First-principles data

C_O in LaOS (space group Cmce, orthorhombic) (at the defect's most favorable μ limit) was studied in r2SCAN with HSE06 band edges (remark: further charges may be stable), where its formation energy with Fermi level in mid gap equals 6.43 eV. Within r2SCAN with HSE06 band edges, Ti_Zn in tetragonal Zn2TiO4 (4a site at x = 0, y = 0.24, z = 0, growth conditions giving the lowest defect formation energy) (remark: further charges may be stable) is found to have a formation energy with Fermi level in mid gap of -1.91 eV. Mg on Cu's site in Cu2S (space group P43212) (in the growth that favours it most) was studied in r2SCAN with HSE06 band edges, where its formation energy with Fermi level in mid gap equals 1.40 eV. N_As in Ca5Ga2As6 (space group Pbam, orthorhombic) (4g site at (0.16, 0.82, 0), under growth conditions most favorable to the defect) was studied in r2SCAN with HSE06 band edges, where its formation energy with Fermi level in mid gap equals 2.11 eV.